formula; symmetry; system; functional; remark; net spin moment [μB per atom]
USb2; P4/nmm; +1.5% uniaxial strain along [110]; PBEsol; -; 0.00
cubic RuCuZn2; Pm-3m; -; PBEsol; -; 0.04
cubic NbMnCoRu; F-43m; -; r²SCAN; -; 1.26
monoclinic MnCo5Ga4; C2/m; -; r²SCAN; -; 0.00
MgMnTe4; P21/c; -; r²SCAN+rVV10; -; 0.00
orthorhombic TlErZnS3; Cmcm; -; r²SCAN; 4f moments left out; 0.00
Ti8Pt7Al15; Imm2; -; r²SCAN; -; 0.03
AgMgPO4; Cmcm; -; r²SCAN; -; 0.00